When Nb3Fe8Al (space group P3m1) is calculated with DFT (r2SCAN) (remark: the magnetic order is undecided), the total spin moment is 16.16 μB/formula unit.